Calculated properties

DFT-r2SCAN gives LaWON2 (P21/c) an energy above hull of 0.0 meV/atom, a cohesive energy of 6.71 eV/atom, a states at Fermi level of 0.13 per eV per atom, an unenhanced Sommerfeld coefficient of 1.55 mJ/(mol K²), a density of 9.57 g/cm³ and a formation energy with spin-orbit coupling of -1.832 eV/atom. DFT-r2SCAN gives Co3Fe2Ge (P-3m1, no. 164) a vibrational entropy (50 K) of 5.4 J/(mol K), a vibrational entropy (100 K) of 34.8 J/(mol K), a vibrational entropy (200 K) of 103.2 J/(mol K), a vibrational entropy (298 K) of 155.4 J/(mol K), a vibrational entropy (600 K) of 254.4 J/(mol K) and a vibrational entropy (1000 K) of 330.0 J/(mol K). DFT-r2SCAN predicts that ordered YIn0.25Ga0.75 (Pmm2, no. 25) has an energy above hull of 18 meV/atom, a cohesive energy of 4.14 eV/atom, a states at Fermi level of 0.55 per eV per atom, an unenhanced Sommerfeld coefficient of 2.58 mJ/(mol K²) and a density of 5.64 g/cm³. r2SCAN+U gives 4H-BaMnO3 (P63/mmc) a vibrational entropy (50 K) of 7.0 J/(mol K), a vibrational entropy (100 K) of 25.5 J/(mol K), a vibrational entropy (200 K) of 66.5 J/(mol K), a vibrational entropy (298 K) of 101.5 J/(mol K), a vibrational entropy (600 K) of 178.0 J/(mol K) and a vibrational entropy (1000 K) of 239.0 J/(mol K). r2SCAN+rVV10 predicts that La7BiBr12 (R-3m) has an energy above hull of 75 meV/atom, a cohesive energy of 4.43 eV/atom, a states at Fermi level of 0.25 per eV per atom, an unenhanced Sommerfeld coefficient of 11.8 mJ/(mol K²), a density of 5.90 g/cm³ and a formation energy with spin-orbit coupling of -1.929 eV/atom. DFT-r2SCAN gives Co2TiY (P4/mmm, no. 123) an energy above hull of 64 meV/atom, a cohesive energy of 4.76 eV/atom, a states at Fermi level of 0.46 per eV per atom, an unenhanced Sommerfeld coefficient of 4.32 mJ/(mol K²) and a density of 6.58 g/cm³. DFT-r2SCAN predicts that AuCu (R-3m) has a lowest optical phonon at the zone centre (negative if imaginary) of 111.6 cm⁻¹, a mean linear thermal expansion coefficient at 300 K of 17.58 10⁻⁶/K, a thermal expansion coefficient across the c axis at 300 K of 21.59 10⁻⁶/K, a thermal expansion coefficient along the c axis at 300 K of 9.562 10⁻⁶/K, a mean Grüneisen parameter at 300 K of 2.936 and a heat capacity at constant pressure at 300 K of 51.16 J/(mol K). Measurements on AuCu (phase not stated) find a heat capacity of 11.9 cal/(mol K) (298.15 K). Measurements on AuCu (ordered, face-centred tetragonal, P4/mmm) find a linear thermal expansion coefficient of 13.3 10⁻⁶/K (293 K). r2SCAN+rVV10 gives As2BiSr4 (I-42d, no. 122) an energy above hull of 62 meV/atom, a cohesive energy of 3.57 eV/atom, a states at Fermi level of 0.81 per eV per atom, an unenhanced Sommerfeld coefficient of 13.37 mJ/(mol K²), a density of 5.24 g/cm³ and a formation energy with spin-orbit coupling of -1.236 eV/atom. DFT-r2SCAN gives Sr2Pd7ZnP3 (I-4m2) an energy above hull of 15 meV/atom, a cohesive energy of 4.19 eV/atom, a states at Fermi level of 0.39 per eV per atom, an unenhanced Sommerfeld coefficient of 11.8 mJ/(mol K²) and a density of 7.88 g/cm³. r2SCAN+rVV10 predicts that AuGe2S2 (C2/m, no. 12) has an energy above hull of 54 meV/atom, a cohesive energy of 3.80 eV/atom, a states at Fermi level of 0.28 per eV per atom, an unenhanced Sommerfeld coefficient of 3.25 mJ/(mol K²), a density of 6.42 g/cm³ and a formation energy with spin-orbit coupling of -0.188 eV/atom. DFT-r2SCAN gives OTi3 (P-31c, no. 163) a heat capacity at constant pressure at 300 K of 86.0 J/(mol K), a specific heat at 300 K of 0.540 J/(g K) and an electrons part of heat capacity of 1.6 J/(mol K). r2SCAN, harmonic predicts that As3Sc4 (I-43d, no. 220) has a ratio of the lowest phonon gap's upper edge to its lower (1 if there is no gap) by r2SCAN of 1.11, a zero-point energy by r2SCAN of 32.5 meV per atom and a vibrational entropy at 298 K by r2SCAN of 220.5 J/(mol K). DFT-r2SCAN gives AgSi3Y2 (Imm2, no. 44) an energy above hull of 0.0 meV/atom, a cohesive energy of 4.85 eV/atom, a states at Fermi level of 0.31 per eV per atom, an unenhanced Sommerfeld coefficient of 4.38 mJ/(mol K²) and a density of 5.15 g/cm³. DFT-r2SCAN gives CuRhSe4 (P2/m, no. 10) an energy above hull of 7 meV/atom, a cohesive energy of 3.58 eV/atom, a states at Fermi level of 0.11 per eV per atom, an unenhanced Sommerfeld coefficient of 1.56 mJ/(mol K²) and a density of 6.46 g/cm³. PET-OMAD-S (machine-learned potential) gives CLu3Tl (Pm-3m, no. 221) a lowest optical phonon at the zone centre (negative if imaginary) of 79.24 cm⁻¹, a mean linear thermal expansion coefficient at 300 K of 9.969 10⁻⁶/K, a mean Grüneisen parameter at 300 K of 1.437, a heat capacity at constant pressure at 300 K of 116.45 J/(mol K) and an entropy at 298.15 K of 199.10 J/(mol K). DFT-r2SCAN predicts that AgAu6Ba12 (Im-3, no. 204) has an energy above hull of 50 meV/atom, a cohesive energy of 3.02 eV/atom, a states at Fermi level of 0.94 per eV per atom, an unenhanced Sommerfeld coefficient of 42.0 mJ/(mol K²), a density of 6.04 g/cm³ and a formation energy with spin-orbit coupling of -0.506 eV/atom. PBEsol+DMFT predicts that CuGd2O4 (I4/mmm, no. 139) has an electronic heat capacity coefficient γ of 3.353 mJ/(mol K²). PBEsol+DMFT predicts that GaNbPd (P-6m2, no. 187) has an electronic heat capacity coefficient γ of 6.435 mJ/(mol K²). DFT-r2SCAN predicts that InPd4Zn2Zr (P4/mmm, no. 123) has an energy above hull of 75 meV/atom, a cohesive energy of 4.03 eV/atom, a states at Fermi level of 0.42 per eV per atom, an unenhanced Sommerfeld coefficient of 7.84 mJ/(mol K²) and a density of 9.88 g/cm³. DFT-r2SCAN predicts that GaNb5Si2 (I4/mcm, no. 140) has an energy above hull of 70 meV/atom, a cohesive energy of 6.13 eV/atom, a states at Fermi level of 0.64 per eV per atom, an unenhanced Sommerfeld coefficient of 12.08 mJ/(mol K²) and a density of 7.53 g/cm³. DFT-r2SCAN gives BaGaZn (C2/m, no. 12) an energy above hull of 31 meV/atom, a cohesive energy of 2.50 eV/atom, a states at Fermi level of 0.53 per eV per atom, an unenhanced Sommerfeld coefficient of 3.75 mJ/(mol K²) and a density of 5.55 g/cm³. DFT-r2SCAN predicts that Al3C3CoW9 (P63/mmc, no. 194) has an energy above hull of 73 meV/atom, a cohesive energy of 6.98 eV/atom, a states at Fermi level of 0.44 per eV per atom, an unenhanced Sommerfeld coefficient of 16.6 mJ/(mol K²), a density of 14.4 g/cm³ and a formation energy with spin-orbit coupling of -0.085 eV/atom. PET-MAD, anharmonic (SCPH), at 300 K, on a structure that the potential relaxed and DFT didn't predicts that AgAsIn2Te2 (I-4m2, no. 119) (temperature: 300) has a volume at 300 K by SCPH in a learned potential of 32.19 Å³ per atom and a vibrational entropy at 300 K by SCPH in a learned potential of 266.4 J/(mol K). DFT-r2SCAN predicts that Hf2Mn4Al3C3 (C2/c) has an energy above hull of 104 meV/atom, a cohesive energy of 5.37 eV/atom, a states at Fermi level of 0.39 per eV per atom, an unenhanced Sommerfeld coefficient of 11.2 mJ/(mol K²), a density of 7.70 g/cm³ and a formation energy with spin-orbit coupling of -0.433 eV/atom. PBEsol+DMFT gives Nb2CoIrCu8 (P-4m2) (on the lattice of Nb2CoIrNi8) an electronic heat capacity coefficient γ of 7.19 mJ/(mol K²). first-order quasi-harmonic phonons in HSE06 (with r2SCAN's k-mesh correction) gives DyLaO3 (P3m1, no. 156) a mean linear thermal expansion at 300 K by HSE06 of 12.3 10⁻⁶/K, a mean linear thermal expansion from 300 to 1000 K by HSE06 of 13.3 10⁻⁶/K, a mean Grüneisen parameter at 300 K by HSE06 of 1.96, a thermal pressure coefficient at 300 K by HSE06 of 4.56 MPa/K, a Reuss bulk modulus at 300 K by HSE06 of 120.3 GPa and a heat capacity at constant pressure at 300 K by HSE06 of 107.5 J/(mol K). DFT-r2SCAN predicts that Mg4Si4Sr3 (Immm, no. 71) has an energy above hull of 17 meV/atom, a cohesive energy of 3.23 eV/atom, a states at Fermi level of 0.08 per eV per atom, an unenhanced Sommerfeld coefficient of 2.2 mJ/(mol K²) and a density of 3.00 g/cm³. DFT-r2SCAN predicts that BCl2CsO3Zn2 (R32, no. 155) has a vibrational entropy (50 K) of 48.6 J/(mol K), a vibrational entropy (100 K) of 108.9 J/(mol K), a vibrational entropy (200 K) of 199.8 J/(mol K), a vibrational entropy (298 K) of 264.6 J/(mol K), a vibrational entropy (600 K) of 397.8 J/(mol K) and a vibrational entropy (1000 K) of 505.8 J/(mol K). DFT-r2SCAN predicts that As4BeSi2Zn (I-4, no. 82) has a vibrational entropy (50 K) of 16.8 J/(mol K), a vibrational entropy (100 K) of 60.0 J/(mol K), a vibrational entropy (200 K) of 143.2 J/(mol K), a vibrational entropy (298 K) of 207.2 J/(mol K), a vibrational entropy (600 K) of 335.2 J/(mol K) and a vibrational entropy (1000 K) of 434.4 J/(mol K). a learned potential, quasi-harmonic to first order, at constant pressure, on a structure that the potential relaxed and DFT didn't gives Al4Re4Ta (I4/mmm, no. 139) a heat capacity at constant pressure at 300 K by a learned potential of 202.5 J/(mol K). DFT-r2SCAN predicts that SrCaMg2In4 (R-3m) has an energy above hull of 87 meV/atom, a cohesive energy of 2.49 eV/atom, a states at Fermi level of 0.33 per eV per atom, an unenhanced Sommerfeld coefficient of 6.32 mJ/(mol K²) and a density of 4.66 g/cm³. DFT-r2SCAN gives Si4Ti5 (Pnma, no. 62) an isochoric heat capacity (50 K) of 17.1 J/(mol K), an isochoric heat capacity (100 K) of 79.2 J/(mol K), an isochoric heat capacity (200 K) of 160.2 J/(mol K), an isochoric heat capacity (298 K) of 190.8 J/(mol K), an isochoric heat capacity (600 K) of 215.1 J/(mol K) and an isochoric heat capacity (1000 K) of 221.4 J/(mol K).